Calculated properties

* LaAlSe3 in Pnma, orthorhombic, temperature: 300, grain: 10, mass of: Al, mass: 102.9: Boltzmann equation in PET-MAD, on a structure that the potential relaxed and DFT didn't, with Al's mass set to 102.9 wave-like tunneling fraction of κL at 300 K from the Boltzmann transport equation with a machine learning potential and one element's atomic mass altered 15.51 %, four-phonon scattering fraction for heat-carrying phonons at 300 K (BTE, MLIP, one element's mass changed) 6.4 %, phonon mean free path at 50% cumulative lattice thermal conductivity at 300 K (BTE, machine-learning potential, one element's mass changed) 11.0 nm, κ_lat(300 K) along the a axis from the BTE with MLIP force constants and mass substitution on one element 1.32 W/mK, b-axis lattice thermal conductivity κ_lat at 300 K with mass substitution on one element (machine-learned interatomic potential, phonon BTE) 1.73 W/mK, c-axis κL at 300 K (MLIP, phonon BTE, one element's mass modified) 1.38 W/mK
* In3GaO6 in Ia-3, cubic, temperature: 300, mass of: Ga, mass: 50.9: Boltzmann equation in PET-MAD, on a structure that the potential relaxed and DFT didn't, with Ga's mass set to 50.9 wave-like tunneling fraction of κL at 300 K from the Boltzmann transport equation with a machine learning potential and one element's atomic mass altered 12.15 %, four-phonon scattering fraction for heat-carrying phonons at 300 K (BTE, MLIP, one element's mass changed) 2.3 %, phonon mean free path at 50% cumulative lattice thermal conductivity at 300 K (BTE, machine-learning potential, one element's mass changed) 72.6 nm, κ_lat(300 K) along the a axis from the BTE with MLIP force constants and mass substitution on one element 7.69 W/mK, b-axis lattice thermal conductivity κ_lat at 300 K with mass substitution on one element (machine-learned interatomic potential, phonon BTE) 7.69 W/mK, c-axis κL at 300 K (MLIP, phonon BTE, one element's mass modified) 7.69 W/mK
* MgGeN2 in P-4m2, temperature: 300, mass of: Mg, mass: 65.4: Boltzmann equation in PET-MAD, on a structure that the potential relaxed and DFT didn't, with Mg's mass set to 65.4 wave-like tunneling fraction of κL at 300 K from the Boltzmann transport equation with a machine learning potential and one element's atomic mass altered 0.00 %, four-phonon scattering fraction for heat-carrying phonons at 300 K (BTE, MLIP, one element's mass changed) 2.0 %, phonon mean free path at 50% cumulative lattice thermal conductivity at 300 K (BTE, machine-learning potential, one element's mass changed) 163.4 nm, κ_lat(300 K) along the a axis from the BTE with MLIP force constants and mass substitution on one element 97.66 W/mK, b-axis lattice thermal conductivity κ_lat at 300 K with mass substitution on one element (machine-learned interatomic potential, phonon BTE) 97.66 W/mK, c-axis κL at 300 K (MLIP, phonon BTE, one element's mass modified) 81.35 W/mK